Computed values

Compound, Space group, Functional, Remark, Result
cubic ZrSi₅N₈, "F4̄3m, cubic", PET-OMAD-S (machine-learned potential), -, volume of the unit cell 517.1 Å³; number of atoms in the cell 56
monoclinic NaLiBe₂Sb₂, "C2/m, monoclinic", DFT (PBEsol), -, volume of the unit cell 232.8 Å³; number of atoms in the cell 12
triclinic MgPd₇Cu₄, "P1̄, triclinic", r2SCAN meta-GGA, -, volume of the unit cell (Z = 1) 167.5 Å³
trigonal Sc₃PtCu₂, "P3̄m1, trigonal", r2SCAN meta-GGA, -, volume of the unit cell (Z = 2) 206.3 Å³
LiGaTi2O6, R3, r²SCANh, -, volume of the unit cell (hexagonal axes) 294.3 Å³; number of atoms in the cell 30; volume per atom 9.810 Å³
trigonal Hf₉TaNb₂O₃, "P3̄m1, trigonal", SevenNet-l3i5 (machine-learned potential), -, volume of the unit cell 260.6 Å³; number of formula units Z 1; volume per atom 17.37 Å³
tetragonal TlNaS, "P4/nmm, tetragonal", vdW-DF3-opt2, -, volume of the unit cell 150.8 Å³; number of formula units Z 2
WMoSTe3, P3m1, rev-vdW-DF2, -, volume of the unit cell 139.7 Å³; number of atoms in the cell 6
cubic Mn₃PdC, "Pm3̄m, cubic", DFT (PBEsol), not the ground state, volume of the unit cell (5 atoms) 57.77 Å³
monoclinic MgHfSiO₅, "Cc, monoclinic", PET-OMAD-S (machine-learned potential), -, volume of the unit cell 388.4 Å³; number of formula units Z 4
tetragonal Cd₂BaP₂, "I4/mmm, tetragonal", r2SCAN meta-GGA, -, volume of the unit cell 249.9 Å³; number of atoms in the cell 10
monoclinic Rb₂KF₃, "C2/c, monoclinic", PET-MAD-S 1.6+D3(BJ) (machine-learned potential), -, volume of the unit cell (Z = 4) 497.9 Å³
Cs2RuF2I4, I4/mmm, HSE06 hybrid DFT, -, volume of the unit cell 745.2 Å³; number of formula units Z 2; volume per atom 41.40 Å³
tetragonal CsLiMn₂P₂, "P4/nmm, tetragonal", r²SCAN+rVV10, -, volume of the unit cell 254.0 Å³; number of formula units Z 2; volume per atom 21.17 Å³
trigonal LiYbAg₂P₂, "P3̄m1, trigonal", r2SCAN meta-GGA, -, volume of the unit cell 104.6 Å³; number of formula units Z 1
tetragonal TaNbO₄, "I4₁, tetragonal", r2SCAN meta-GGA, -, volume of the unit cell 1128 Å³; number of formula units Z 16; volume per atom 11.75 Å³
tetragonal VNbS₄, "I4̄m2, tetragonal", DFT (PBEsol), -, volume of the unit cell (Z = 2) 208.4 Å³
tetragonal In₂PAs, "P4̄m2, tetragonal", DFT-LDA, -, volume of the unit cell 104.4 Å³; number of formula units Z 1
tetragonal Mn₃Fe₄, "I4/mmm, tetragonal", r2SCAN meta-GGA, -, volume of the unit cell (Z = 2) 158.9 Å³; volume per atom 11.35 Å³
PbSnTe2, Pmm2, r2SCAN meta-GGA, -, volume of the unit cell 407.0 Å³; number of formula units Z 3
trigonal CdZn₃Se₃Te, "P3m1, trigonal", PET-MAD-S 1.6 (machine-learned potential), -, volume of the unit cell 205.3 Å³; number of atoms in the cell 8; volume per atom 25.66 Å³
rhombohedral Sn₃Zn₂O₅, "R3̄m, rhombohedral", DFT (PBEsol), -, volume of the unit cell (hexagonal axes) 393.8 Å³; number of atoms in the cell 30
cubic NaClO₃, -, B3LYP, -, volume of the unit cell 294.0 Å³; number of atoms in the cell 20
tetragonal ScRu₄P₂, "P4₂/mnm, tetragonal", r2SCAN meta-GGA, -, volume of the unit cell (Z = 2) 201.2 Å³